Computed values

DFT (r2SCAN) run on ZrNbBe4 in F-43m finished: volume of the unit cell = 298.6 Å³, number of atoms in the cell = 24